First-principles data

DFT (PBEsol) gives ordered SrGe0.5Si0.5N2 (I-4) (lattice fixed to that of Ca2GeSiN4) a lowest optical phonon at the zone centre (negative if imaginary) of 150.0 cm⁻¹, a mean electronic relative permittivity of 5.386, a long-wavelength refractive index (mean over directions) of 2.321 and a birefringence (extraordinary less ordinary index) of -0.096. HSE06+BSE gives Sc2PAlO6 (R3) (lattice fixed to that of Sc2VAlO6) a binding energy of the lowest direct exciton of 1.111 eV, an energy of the lowest bright exciton of 3.027 eV and a refractive index at 589 nm with excitons of 2.145. HSE06 + spin-orbit coupling gives HfPtGe (Pnma) a undoped Seebeck coefficient with scattering by density of states (300 K) of -18 μV/K, a undoped Seebeck coefficient with scattering by density of states (600 K) of -28 μV/K and a undoped Seebeck coefficient with scattering by density of states (900 K) of -36 μV/K. MS-PBEl gives LaAuGa2 (R-3m) (-1.5% biaxial strain parallel to (0001)) a density of states within about 0.2 eV of the Fermi level of 0.472 states/eV per atom, a mean Fermi velocity of 5.731 10⁵ m/s, an energy relative to the unstrained cell of 4.692 meV/atom and a mean in-plane stress, positive in tension of -2.718 GPa. HSE06 with r2SCAN's spin-orbit shift gives CaI2 on PbI2 a calculated lower sheet's gap of 2.54 eV and a calculated upper sheet's gap of 4.65 eV. DFT (PBEsol) predicts that Sc4PdGa3 (1 1 0) (P4/mmm) (4.7 Å slab) has a work function of 3.71 eV. DFT (r2SCAN) predicts that Ag2TeO5 (Cc) has a rms displacement at 298 K (Ag, a) of 0.091 Å, a rms displacement at 298 K (Ag, b) of 0.098 Å, a rms displacement at 298 K (Ag, c) of 0.118 Å, a rms displacement at 298 K (Te, a) of 0.073 Å, a rms displacement at 298 K (Te, b) of 0.071 Å and a rms displacement at 298 K (Te, c) of 0.074 Å. DFT (r2SCAN) predicts that Ni2Ru2Ir5 (P-1) has a nearest neighbours (Ir–Ir) of 2.63 Å, a nearest neighbours (Ni–Ru) of 2.63 Å, a nearest neighbours (Ru–Ru) of 2.63 Å and a nearest neighbours (Ru–Ir) of 2.65 Å. DFT (r2SCAN) gives RuSbAs (P2/m) a states at Fermi level with spin-orbit coupling of 0.02 per eV per atom. DFT (r2SCAN) predicts that AgMgGaTe3 (C2221) has a formation energy of -0.57 eV/atom. hybrid DFT (HSE06) predicts that CsRb2PdF5 (P4/mbm) has a calculated least direct gap of 4.72 eV, a calculated band gap with spin-orbit coupling of 4.60 eV and a calculated least direct gap with spin-orbit coupling of 4.62 eV. DFT (r2SCAN) predicts that Zn3Sb4O6F6 (3 1 0) (I-43m) (outermost layer O (out of O2F2), subsurface Sb, Sb, OF2 (out of O2F2), ZnO2, O2F (out of O2F2) and Sb, from the bulk band edges) has a surface electron affinity of 3.48 eV. hybrid DFT (HSE06) gives ordered AgInSe0.5S1.5 (C2) a calculated least direct gap of 1.34 eV and a calculated band gap with spin-orbit coupling of 1.33 eV. r2SCAN+U predicts that LiTlUBr6 (P-31c) has an energy above hull of 16 meV/atom and a density of 4.80 g/cm³. r2SCAN+rVV10 predicts that Rb4CeNp3S8 (R-3m) has a site moments (Ce) of 1.03 μB and a site moments (Np) of 3.66 μB. DFT (r2SCAN) predicts that Ti2CuZn (P4/mmm) has a quadrupole coupling size (Cu) of 13.9 MHz, a highest NQR line (Cu) of 6.93 MHz, a field gradient Vzz (Zn) of -4.05 ×10²¹ V/m², a field gradient's asymmetry (Zn) of 0.00, a quadrupole coupling size (Zn) of 11.9 MHz and a highest NQR line (Zn) of 3.58 MHz. PET-OMat-S (machine-learned potential) predicts that Ce2PdPt5Al4 (Cmmm) has a shear modulus (Hill average) of 67.48 GPa, a Young's modulus (Hill average) of 172.8 GPa, a Poisson's ratio (Hill average) of 0.281, a longitudinal speed of sound in a polycrystal of 4.452 km/s, a transverse speed of sound in a polycrystal of 2.458 km/s and an elastic Debye temperature of 309.9 K. DFT (r2SCAN) predicts that LiMn3Ge2Te6 (C2/m) has a largest atomic moment of 4.39 μB, a magnetisation of 0.54 T, a size of the spin polarisation at Fermi level of 100 % and a lead of parallel spins over the best other order of 35 meV per magnetic atom. DFT (r2SCAN) predicts that ZrNbMn2 (P4/mmm) has an interband ε2 (0.5 eV) of 45, an interband ε2 (0.75 eV) of 36, an interband ε2 (1 eV) of 26, an interband ε2 (1.25 eV) of 23, an interband ε2 (1.5 eV) of 23 and an interband ε2 (2 eV) of 19. r2SCAN+rVV10 shifted to the HSE06 gap predicts that ZnAl2Te4 (Fd-3m) has a direct absorption at 589 nm of 3.4 per μm and an efficiency of an ideal solar cell 0.5 μm thick by direct absorption of 19.9 %. DFT (r2SCAN) gives BiFe2PaO8 (I-4m2) a Curie Weiss temperature of -373 K. DFT (r2SCAN) gives TiTa6Ru5 (Cmmm) a resistivity times mean free path along worst axis of 21.8 ×10⁻¹⁶ Ω m². DFT (r2SCAN) predicts that KHgRu2O8 (P-1) has a calculated least direct gap of 0.16 eV and a calculated band gap with spin-orbit coupling of 0.14 eV. hybrid DFT (HSE06) predicts that ordered Cs0.5K0.5AuF4 (Imm2) has a calculated smallest direct gap of 4.990 eV and a hole mass (harmonic mean over directions) of 3.157 m_e.